Computed values

Crystal	Space group	Case	Method	Remark	Result
C6H22B10Ge2	P2/c	-	r²SCAN+rVV10	-	hole effective mass along [010] 2.9 m₀; m* of holes at 10° from the normal to (001) 7.4 m₀; hole mass 10° off the a-axis 12 m₀
RuPd4Al5	P4/mmm	-	r²SCAN	-	ε1 at 633 nm -8.2; imaginary permittivity ε″ at 633 nm 8.2
amorphous Si85Sr15 oxynitride with 52% N	-	-	r²SCAN+rVV10	a learned potential made the glass	phonon heat capacity Cv(100 K) in the harmonic approximation 0.205 kJ/(kg K); phonon heat capacity Cv(150 K) in the harmonic approximation 0.333 kJ/(kg K); phonon heat capacity Cv(200 K) in the harmonic approximation 0.445 kJ/(kg K); phonon heat capacity Cv(250 K) in the harmonic approximation 0.542 kJ/(kg K); phonon heat capacity Cv(300 K) in the harmonic approximation 0.623 kJ/(kg K); phonon heat capacity Cv(400 K) in the harmonic approximation 0.745 kJ/(kg K)
AsTe2	P21/c	temperature: 900, bands: hse06, carriers: electrons, doping: 19	AMSET without the carriers' screening of phonons (r²SCAN's bands fitted to HSE06's, with spin-orbit coupling)	-	Seebeck coefficient calculated with AMSET at 900 K and an electron concentration of 10¹⁹ cm⁻³ -480 μV/K; AMSET power factor at 900 K and optimal electron doping 15.8 μW/(cm K²); AMSET power factor at 900 K and optimal electron doping along the most favourable axis 20.9 μW/(cm K²); AMSET n-type PF_best/PF_worst at 900 K and the optimal doping for the best axis 2.1; zT_max (n-type, 900 K, assumed κ_lat) 1.06
Cs4RbNaAs2	P-6m2	-	r²SCAN+rVV10	-	5p-projected electron count per Cs site in the occupied bands 6.0; barycentre of the filled part of the Cs 5p band referenced to the valence band edge Ev -10.02 eV; 4p-projected electron count per Rb site in the occupied bands 6.0; barycentre of the filled part of the Rb 4p band referenced to the valence band edge Ev -12.20 eV; 4s-projected electron count per As site in the occupied bands 1.8; barycentre of the filled part of the As 4s band referenced to the valence band edge Ev -8.55 eV
Fr2TlF4	I4/mmm	-	r²SCAN	-	reflectivity at 450 nm 5 %; reflectivity at 550 nm 3 %; reflectivity at 633 nm 3 %; reflectivity at 650 nm 3 %
Pb2PdBr6	P21/c	-	r²SCAN	-	r2SCAN band gap without spin-orbit coupling 1.35 eV
silicon monotelluride	Cmc21	-	HSE06 with spin–orbit coupling	-	σaa/τ at zero doping and T = 600 K 0.00083 ×10¹⁸ per Ω m s; σaa/τ at zero doping and T = 900 K 0.030 ×10¹⁸ per Ω m s; undoped electrical conductivity over relaxation time along the b axis at 600 K 0.00097 ×10¹⁸ per Ω m s; undoped electrical conductivity over relaxation time along the b axis at 900 K 0.031 ×10¹⁸ per Ω m s; intrinsic c-axis conductivity normalised by the relaxation time τ at 600 K 0.0026 ×10¹⁸ per Ω m s; intrinsic c-axis conductivity normalised by the relaxation time τ at 900 K 0.094 ×10¹⁸ per Ω m s